Calculations on double perovskite Sr2TiMoO6 (#225) with DFT-HSE06 yield a calculated electronic band gap of 0.00 eV.

Calculations on hexagonal TaWC2 (tantalum tungsten carbide) (#187) with DFT-r2SCAN yield a calculated electronic band gap of 0.00 eV.

Calculations on tetragonal intermetallic NbWPd8 (#83) with DFT-PBEsol yield a calculated electronic band gap of 0.00 eV.

Calculations on rock-salt thorium nitride with DFT-r2SCAN yield a calculated electronic band gap of 0.00 eV.

With DFT-r2SCAN, we obtain for tetragonal intermetallic TaCo4Ga3 (#123) a calculated electronic band gap of 0.00 eV.

With PBEsol+U+D4, we obtain for monoclinic UB2O6 (uranyl metaborate) (#15) a calculated electronic band gap of 3.91 eV.

Calculations on monoclinic Ba2GaPbN (barium gallium lead nitride) (#11) with DFT-HSE06 yield a calculated electronic band gap of 0.00 eV.

With DFT-PBEsol, we obtain for tetragonal intermetallic CePtIn3 (#107) a calculated electronic band gap of 0.00 eV.

Calculations on orthorhombic RhTaO4 (rhodium tantalum oxide) (#65) with DFT-PBEsol yield a calculated electronic band gap of 0.00 eV.

With DFT-HSE06, we obtain for NaLuF4 (Pnma) a calculated electronic band gap of 9.61 eV.

Calculations on monoclinic Ta2RuCN2 (#6) with DFT-HSE06 yield a calculated electronic band gap of 0.00 eV.

Calculations on polar orthorhombic zirconium oxide with DFT-HSE06 yield a calculated electronic band gap of 5.54 eV. Experimentally, ZrO2 (phase not stated) has a band gap of 5.8 eV (gate oxide).

With r²SCAN+rVV10, we obtain for trigonal Tl2PtAs2S6 (#147) a calculated electronic band gap of 0.91 eV.

With DFT-HSE06, we obtain for monoclinic K2CuP3S9 (#14) a calculated electronic band gap of 2.96 eV.

With DFT-PBEsol, we obtain for tetragonal ZrGeO4 (zirconium orthogermanate) (#125) a calculated electronic band gap of 3.58 eV.

Calculations on monoclinic ZrSeS (#10) with HSE06+D3(BJ) yield a calculated electronic band gap of 1.15 eV. When ZrSeS (P-3m1) is measured, the band gap is 1.46 eV (single crystal, n-type, approximate).

Calculations on monoclinic Na4LiCo3O8 (sodium lithium cobalt oxide) (#12) with DFT-HSE06 yield a calculated electronic band gap of 2.34 eV.

Calculations on a random alloy of CdxMg1−xGeAs2 (x = 0.625) (#122) with DFT-HSE06 yield a calculated electronic band gap of 0.91 eV.

Calculations on MoCu2 (Fd-3m) (on the lattice of MoNi2) with DFT-r2SCAN yield a calculated electronic band gap of 0.00 eV.

With DFT-HSE06, we obtain for C8H10O8 (P21/c) a calculated electronic band gap of 2.98 eV.

With r²SCANh, we obtain for monoclinic C3H3IN2O3 (#11) a calculated electronic band gap of 3.68 eV.

Calculations on orthorhombic La3GaSe6 (lanthanum gallium selenide) (#36) with DFT-HSE06 yield a calculated electronic band gap of 2.52 eV.

Calculations on monoclinic Tl3CuNb2Se12 (thallium copper niobium selenide) (#14) (r2SCAN+rVV10 optimized structure) with TASK yield a calculated electronic band gap of 1.47 eV.

With DFT-HSE06, we obtain for orthorhombic Ba3AlSb3 (barium aluminum antimonide) (#64) a calculated electronic band gap of 1.00 eV.

With DFT-r2SCAN, we obtain for cubic intermetallic TaSn (#198) a calculated electronic band gap of 0.00 eV.

Calculations on Ca2BiNbO6 (Cmc21) with DFT-HSE06 yield a calculated electronic band gap of 4.33 eV.

With GLLB-SC, we obtain for Pb2Mg6Se4Te3S (Fmm2) (-1% biaxial strain in the (001) plane) a calculated electronic band gap of 2.52 eV.

With DFT-HSE06, we obtain for hemusite (Cu6SnMoS8) a calculated electronic band gap of 1.77 eV.

Calculations on triclinic IrSi3P2 (#1) with DFT-HSE06 yield a calculated electronic band gap of 1.08 eV.

Calculations on monoclinic K2UO2F4 (#12) with DFT-HSE06 yield a calculated electronic band gap of 5.08 eV.

Calculations on monoclinic ordered MgCu2Si0.5Ge0.5S3Se (#8) (at p = 10 GPa) with DSH yield a calculated electronic band gap of 2.97 eV.

Calculations on Gd3Y13O23 (P1) with DFT-r2SCAN yield a calculated electronic band gap of 1.20 eV.